At the r2SCAN level, rhombohedral lead niobate (R3m, No. 160) shows a total magnetic moment of 0.00 μB per formula unit.

At the r2SCAN+rVV10 level, NpO2F2 (neptunyl difluoride) (R-3m, No. 166) shows a magnetic moment per formula unit of 0.00 μB.

At the PBE0 level, F5 K1 Se1 (I4mm, No. 107) shows a total magnetic moment of 0.00 μB per formula unit.

At the r2SCAN level, Ba2 La1 Te2 Zn1 (P-3m1, No. 164) shows a total magnetic moment per formula unit of 0.00 μB.

At the r2SCAN level, Cs2RbAu3As2 (R-3m) shows a magnetic moment per formula unit of 0.00 μB.

At the PBE level, Na3CuF6 (P21/c) shows a net magnetic moment of 2.0 μB/formula unit.

At the HSE06+D3 level, I2 In1 Tl1 (Fm-3m, No. 225) shows a magnetic moment of 0.00 μB/formula unit.

According to LDA, L12 triiron aluminide has a total magnetic moment per formula unit of 6.67 μB.

At the PBEsol+SOC level, Co3 Ni1 (Pm-3m, No. 221) shows a total spin moment of 5.55 μB per formula unit.

At the r2SCAN level, Ag1 Ca1 Li2 (Fm-3m, No. 225) shows a M_tot of 0.00 μB per formula unit.

According to r2SCAN+D4, Cl3 F6 Sb1 (P2/c, No. 13) has a total spin moment of 0.00 μB/formula unit.

At the r2SCAN level, Al2 Be1 Ga1 Ge1 N5 (Cmc2_1, No. 36) shows a magnetic moment per formula unit of 0.00 μB.

According to LDA, Al1 Co1 Cu2 Pt2 (Fmm2, No. 42) (remark: another spin order may be lower) has a total spin moment of 0.96 μB per formula unit.

According to r2SCAN, Al1 La2 N3 (C2/c, No. 15) has a net moment per formula unit of 0.00 μB.

At the r2SCAN+rVV10 level, Co10 Ni1 Pd5 (Pm, No. 6) (remark: another spin order may be lower) shows a net moment per formula unit of 21.76 μB.

At the PBE level, Ni6 Pd14 Sb7 (R-3, No. 148) shows a total spin moment of 0.00 μB/formula unit.

At the r2SCAN+rVV10 level, orthorhombic copper zinc silicon selenide shows a magnetic moment of 0.00 μB/formula unit.

According to r2SCAN, Ir2 Ni3 Os1 Pt2 (P4/mmm, No. 123) (remark: the magnetic order is undecided) has a total magnetic moment per formula unit of 3.38 μB.

At the r2SCAN+rVV10 level, As1 O3 Pr1 (P2_1/c, No. 14) (remark: 4f moments left out) shows a total magnetic moment per formula unit of 0.00 μB.

According to r2SCAN, Au3 Rb1 S2 (P-3m1, No. 164) has a magnetic moment of 0.00 μB/formula unit.

According to r2SCAN, C2 N4 Rb1 Y1 (Pbcn, No. 60) has a net magnetic moment of 0.00 μB/formula unit.

At the r2SCAN level, CoMn3O7 (R-3) (remark: another spin order may be lower) shows a magnetic moment of 6.00 μB/formula unit.

At the r2SCAN level, As2 Cu1 O6 (C2/m, No. 12) shows a total magnetic moment per formula unit of 0.00 μB.

At the HSE06 level, Cu5FeO4 (P-1) shows a total spin moment of 0.00 μB/formula unit.

At the r2SCAN+rVV10 level, As3 Se1 Y4 (Pm-3m, No. 221) shows a magnetic moment of 0.00 μB/formula unit.

According to PBEsol, PdPt2Ni9 (P4/mmm) has a total magnetic moment per formula unit of 7.41 μB.

At the PBE+D3(BJ) level, Ca1 Fe2 O8 Sb2 Sr2 (I4/mmm, No. 139) (remark: another spin order may be lower) shows a total spin moment of 5.35 μB/formula unit.

According to r2SCAN, Ga1 In1 O8 Zn5 (P2_1/m, No. 11) has a magnetic moment of 0.00 μB/formula unit.

At the PBE level, Eu1 Na4 Se6 Si2 (C2, No. 5) shows a net magnetic moment of 7.00 μB/formula unit.

According to r2SCAN, C3 Nb1 Ta2 (I4/mmm, No. 139) has a total magnetic moment of 0.00 μB per formula unit.

According to LAK, Br4 Cr1 Fe1 (Cm, No. 8) (remark: another spin order may be lower) has a total spin moment of 7.98 μB/formula unit.

At the r2SCAN+U+rVV10 level, Cs2CrCl4 (dicesium chromium tetrachloride) (I4/mmm, No. 139) shows a magnetic moment per formula unit of 4.00 μB.